First-principles data

rigid-ion Morse (force field) run on SnTiO4 in P63 (remark: doubtful) finished: unit cell volume (Z = 2) = 312.3 Å³, volume per atom = 26.02 Å³